Simulation summary

With r²SCAN, we obtain for Mn₅SiC₂ (Cmcm, No. 63) a highest magnetic moment on any atom of 2.62 Bohr magnetons, a μ_0M of 1.70 T, an absolute spin polarisation at the Fermi level of 24 % and an energetic preference for ferromagnetism over the lowest-lying alternative ordering of 34.7 meV per magnetic atom.
With DFT-LDA, we obtain for LiCuNbO₄ (C2/c, No. 15) a highest magnetic moment on any atom of 0.53 Bohr magnetons, a μ_0M of 0.00 T and an energetic preference for ferromagnetism over the lowest-lying alternative ordering of -15 meV per magnetic atom.
With GGA-PBE, we obtain for EuMg₂Pd (Cmcm, No. 63) a highest magnetic moment on any atom of 6.76 Bohr magnetons, a μ_0M of 0.00 T, an absolute spin polarisation at the Fermi level of 0.0 % and an energetic preference for ferromagnetism over the lowest-lying alternative ordering of -6 meV per magnetic atom.
Calculations on Ag₂FeI₄ (I4̄2m, No. 121) with r2SCAN+rVV10 yield a highest magnetic moment on any atom of 3.44 Bohr magnetons, a μ_0M of 0.00 T and an energetic preference for ferromagnetism over the lowest-lying alternative ordering of -3 meV per magnetic atom.
Calculations on MgTaFe₄ (F4̄3m, No. 216) with r²SCAN yield a highest magnetic moment on any atom of 2.29 Bohr magnetons, a μ_0M of 1.04 T and an absolute spin polarisation at the Fermi level of 49 %.
With r²SCAN, we obtain for KMnS₂ (C2/c, No. 15) a highest magnetic moment on any atom of 3.31 Bohr magnetons, a μ_0M of 0.00 T and an energetic preference for ferromagnetism over the lowest-lying alternative ordering of -167 meV per magnetic atom.
With r²SCAN, we obtain for Rb₃EuO₃ (C2/m, No. 12) (remark: the magnetic order is undecided) a highest magnetic moment on any atom of 5.86 Bohr magnetons, a μ_0M of 0.41 T and an energetic preference for ferromagnetism over the lowest-lying alternative ordering of -0.2 meV per magnetic atom.
Calculations on Mn₂Ni₄GaSn (P4/mmm, No. 123) with r²SCAN yield a highest magnetic moment on any atom of 3.82 Bohr magnetons, a μ_0M of 1.09 T, an absolute spin polarisation at the Fermi level of 29 % and an energetic preference for ferromagnetism over the lowest-lying alternative ordering of 34 meV per magnetic atom.